{"compound": "VFeAlC", "space_group": "P-3m1", "method": "r2SCAN", "unit cell volume (Z = 2) [Å³]": 89.68}
{"compound": "MnRu2Sb", "space_group": "Fm-3m", "method": "PBEsol", "unit cell volume [Å³]": 233.8, "number of atoms in the cell": 16}
{"compound": "ordered Cs₀.₇₅Rb₀.₂₅Cl", "space_group": "No. 65", "method": "PET-OMat-S (machine-learned potential)", "unit cell volume (16 atoms) [Å³]": 576.2}
{"compound": "scandium tungstate", "space_group": "No. 177", "method": "r2SCAN", "unit cell volume (Z = 1) [Å³]": 300.4, "volume per atom [Å³]": 17.67}
{"compound": "Sn₂ZnK₂Se₆", "space_group": "No. 130", "method": "PBEsol", "unit cell volume (Z = 4) [Å³]": 1295}
{"compound": "Ca4Bi2N", "space_group": "I4/mmm", "method": "PBE", "unit cell volume (14 atoms) [Å³]": 384.6}
{"compound": "cobalt monophosphide", "space_group": "No. 194", "method": "r²SCAN+rVV10", "unit cell volume (4 atoms) [Å³]": 46.64}
{"compound": "Sn₃SbAs", "space_group": "No. 166", "method": "r²SCAN+rVV10", "unit cell volume (hexagonal axes) [Å³]": 811.5, "number of formula units Z": 6}
{"compound": "strontium hexafluorogermanate", "space_group": "No. 166", "method": "r2SCAN", "unit cell volume (hexagonal axes, 24 atoms) [Å³]": 297.8, "volume per atom [Å³]": 12.41}
{"compound": "Sn₃InAl₂Ir₄", "space_group": "No. 6", "method": "HSE06", "unit cell volume [Å³]": 180.0, "number of atoms in the cell": 10}
{"compound": "Ti₄Se₅", "space_group": "No. 87", "method": "MACE-MPA-0 (machine-learned potential)", "unit cell volume [Å³]": 339.7, "number of atoms in the cell": 18, "volume per atom [Å³]": 18.87}
{"compound": "Mo₂MgO₄", "space_group": "No. 227", "method": "r²SCAN+U", "unit cell volume [Å³]": 677.6, "number of atoms in the cell": 56, "volume per atom [Å³]": 12.10}
{"compound": "SnOsNbLi", "space_group": "No. 216", "method": "mBEEF", "unit cell volume [Å³]": 246.4, "number of atoms in the cell": 16}
{"compound": "La₂BrCl₂", "space_group": "No. 12", "method": "r²SCAN+rVV10", "unit cell volume [Å³]": 655.4, "number of atoms in the cell": 20}
{"compound": "SrSn4", "space_group": "Cmcm", "method": "MACE-MPA-0 (machine-learned potential)", "unit cell volume (Z = 4) [Å³]": 586.8, "volume per atom [Å³]": 29.34}
{"compound": "Np₂NaF₉", "space_group": "No. 62", "method": "r2SCAN", "unit cell volume [Å³]": 664.8, "number of atoms in the cell": 48}